Within HISS, beryllium monoxide (space group F-43m) is found to have a unit cell volume of 53.98 Å³, a number of atoms in the cell of 8 and a volume per atom of 6.748 Å³.